Calculations on La3Ni2Ga3 [C2/m] with DFT (r2SCAN) (remark: metallic, and in good metals electrons carry most of the heat) yield a bulk modulus divided by modulus of rigidity of 2.25, a longitudinal wave velocity of 3.86 km/s, a S-wave velocity V_S of 2.04 km/s, an average speed of sound of 2.28 km/s, a characteristic Debye temperature Θ of 241 K and a minimal lattice thermal conductivity (k_min) of 0.56 W/mK.
With r2SCAN+U, we obtain for ilmenite-type manganese metagermanate [R-3] a ΔH_f of -2.00 eV per atom.
With MS2, we obtain for B2 tin telluride (at 4 GPa) an average DOS within approximately ±0.2 eV of the Fermi level of 0.658 states/eV per atom and an avg. Fermi velocity v_F of 8.932 10⁵ m/s.
With DFT (r2SCAN), we obtain for Sr5Mg [C2/m] a stiffness coefficient c46 of -1.9 GPa.
With DFT (r2SCAN), we obtain for ZrW5Mo6 [Immm] a shear modulus μ of 127 GPa, an E-modulus of 330 GPa, a Poisson's coefficient ν of 0.30, a ρ of 13.6 g/cm³, a B of 269 GPa and a universal elastic anisotropy (A_U) of 0.20.
With DFT (LDA), we obtain for the (11-20) surface of InGaAlAs3 [P3m1] (10.3 Å film) an E_vac − E_VBM of 5.24 eV.
Calculations on Zr2Ti4Co3N3 [C2/c] with DFT (r2SCAN) yield a Zr-4d N(E_F) per eV per Zr atom of 0.56, a Ti-3d N(E_F) per eV per Ti atom of 0.53, a Co-3d N(E_F) per eV per Co atom of 0.58 and a N-2p N(E_F) per eV per N atom of 0.064.
Calculations on CuCo2(AsO4)2 [P-1] with r2SCAN+U yield an energy above hull (E_hull) of 0.0 meV per atom and a ρ of 4.87 g/cm³.